Task: estimate the r2SCAN with spin–orbit coupling result for Ge8Te7Se [R3m, no. 160] (remark: The undoped crystal's own electrons and holes change the coefficient by 10 μV/K or more up to 10¹⁸ per cm³ at 600 K and up to 10¹⁹ at 900 K, and the second set's often at heavier doping and lower temperature too. Those values hang on the gap, and on giving electrons and holes the same relaxation time. r2SCAN usually makes a gap too narrow. HSE06 gives these bands a gap of 0.52 eV).
Answer: intrinsic a-axis thermopower at 300 K 422 μV/K, intrinsic a-axis thermopower at 600 K 276 μV/K, intrinsic a-axis thermopower at 900 K 182 μV/K, intrinsic c-axis thermopower at 300 K -286 μV/K, intrinsic c-axis thermopower at 600 K -112 μV/K and intrinsic c-axis thermopower at 900 K -56 μV/K

Q: What does r²SCAN give for MgCoAl4(010) [Cmcm, no. 63]?
A: The E_surf is 1.28 J/m^2.

Q: What does r²SCAN give for CaCrO4 [I41/a, no. 88] (at 600 K)?
A: The frequency at 50% cumulative lattice thermal conductivity is 94 1/cm and the frequency at 90% cumulative lattice thermal conductivity is 414 1/cm.

Task: estimate the r²SCAN result for Nd2Ni2Cd [P4/mbm, no. 127].
Answer: bulk modulus 73 GPa

Q: What does r²SCAN give for Y2ON [C2/c]?
A: The average QTAIM charge of Y is 1.82 e, the average QTAIM charge of O is -1.57 e and the average QTAIM charge of N is -2.07 e.

Task: estimate the r2SCAN+rVV10 result for Gd3BiO4I4 [Amm2].
Answer: per-atom electron population of the occupied Bi(6p) states 1.5, centre of gravity of the occupied Bi 6p states with respect to the top of the valence band -3.95 eV, per-atom electron population of the occupied O(2p) states 4.9, centre of gravity of the occupied O 2p states with respect to the top of the valence band -3.00 eV, per-atom electron population of the occupied I(5p) states 5.3 and centre of gravity of the occupied I 5p states with respect to the top of the valence band -1.45 eV

Q: What does r2SCAN+rVV10 give for Bi3AsSe2 [C2/c]?
A: The net magnetic moment μ is 0.00 μB/atom.

Q: What does r2SCAN+U+rVV10 give for RbCu2HgCl6 [P-1, no. 2]?
A: The E_f is -1.02 eV/atom.

Task: estimate the r²SCAN result for Zr2Pd2GaBi [I-42d].
Answer: per-atom electron population of the occupied Ga(4p) states 2.5, centre of gravity of the occupied Ga 4p states with respect to the top of the valence band -1.84 eV, per-atom electron population of the occupied Bi(6s) states 1.6, centre of gravity of the occupied Bi 6s states with respect to the top of the valence band -11.68 eV, per-atom electron population of the occupied Bi(6p) states 3.6 and centre of gravity of the occupied Bi 6p states with respect to the top of the valence band -3.22 eV

Q: What does r2SCAN+U give for CaFeSiO4·H2O [Cc, no. 9]?
A: The minimum hydrogen–oxygen bond distance d_min is 0.99 Å, the minimum silicon–oxygen bond distance d_min is 1.62 Å, the minimum iron–oxygen bond distance d_min is 2.00 Å and the minimum calcium–oxygen bond distance d_min is 2.33 Å.

Q: What does r²SCAN give for Y9In3O2 [P-3m1, no. 164] (+3.6% shear strain between [11-20] and [1-100])?
A: The mean NN distance is 2.600 Å, the shortest center-to-vertex distance in the Y coordination polyhedron is 2.348 Å and the maximum distance from Y to its first-shell neighbors is 2.440 Å.

Task: estimate the r²SCAN result for BaIr5Si3 [Cmcm, no. 63].
Answer: interband ε_2 at 0.5 eV 60, interband ε_2 at 0.75 eV 46, interband ε_2 at 1 eV 41, interband ε_2 at 1.25 eV 36, interband ε_2 at 1.5 eV 23 and interband ε_2 at 2 eV 17

Task: estimate the HSE06 result for Sc4CoRh5Sn4 [Pm, no. 6] (remark: doubtful: it includes the strain energy of another functional's geometry).
Answer: E_f -0.98 eV/atom

Task: estimate the r²SCAN result for LaPd2Ga [Pnma].
Answer: mean Bader basin volume V_Bader of La 21.4 Å^3, mean Bader basin volume V_Bader of Pd 21.3 Å^3 and mean Bader basin volume V_Bader of Ga 15.4 Å^3

Q: What does r2SCAN+U give for Ca2CrRuO6 [P21/c, no. 14]?
A: The Cr magnetic moment is 2.27 μB and the Ru magnetic moment is -1.47 μB.

Task: estimate the r²SCAN result for SnGePb3Si3 [Cm, no. 8].
Answer: average distance between Si and its 4 nearest neighbours 2.586 Å and average distance between Pb and its 4 nearest neighbours 2.743 Å

Q: What does r2SCAN+rVV10 give for Ge [P222, no. 16]?
A: The E_f is 0.16 eV/atom.

Task: estimate the r²SCAN result for KLiPu2O4 [Cmcm, no. 63].
Answer: energy separation to the next valence band of the same spin 0.00 eV

Q: What does r2SCAN with hybrid band edges give for the Ta0.8Sc0.2O2.3/GaN insulator-semiconductor interface (remark: a learned potential made the glass; this method failed a lab check: barrier for electrons)?
A: The electron tunneling barrier is 1.399 eV.

Task: estimate the r²SCAN result for Y2NiPt3Si4 [P-4m2, no. 115].
Answer: bare intraband plasma frequency ħω_p 4.81 eV, minimum unscreened ħω_p over polarizations 3.85 eV, first (lowest) plasmon energy 18.09 eV, plasmonic quality factor −ε_1/ε_2 at 633 nm 0.14, α_s (opaque sample) 43 % and daylight transmittance of a 10 nm film 39 %

Q: What does r²SCAN give for Ba2CuGaS4 [P21/m, no. 11]?
A: The √⟨u_a²⟩ of Ga at 298 K is 0.090 Å, the RMS atomic displacement (Ga, b axis, 298 K) is 0.096 Å, the root mean square atomic displacement (Ga, ∥ c, 298 K) is 0.091 Å, the √⟨u_a²⟩ of S at 298 K is 0.105 Å, the RMS atomic displacement (S, b axis, 298 K) is 0.135 Å and the root mean square atomic displacement (S, ∥ c, 298 K) is 0.101 Å.

Q: What does r²SCAN give for Sc2SnTe [R3m]?
A: The mean density of states in a window of roughly ±0.2 eV centred on E_F is 0.270 states/eV per atom, the ⟨v_F⟩ is 3.642 10⁵ m/s, the unscreened plasma energy averaged over polarisation directions is 2.031 eV, the bare in-plane plasma frequency ω_p,ab is 1.882 eV, the free-carrier plasma energy in the c direction is 2.301 eV and the direction-averaged ρλ is 55.34 10⁻¹⁶ Ω m².

Q: What does r²SCAN give for NdPtSb [P63mc]?
A: The interband ε_2 at 3 eV is 10 and the interband ε_2 at 5 eV is 9.8.

Q: What does LDA give for neutral V_S in ThS2 [Fm-3m, no. 225] (48-atom cell, S-rich) (remark: doubtful: it includes the strain energy of another functional's geometry)?
A: The formation energy is 4.49 eV.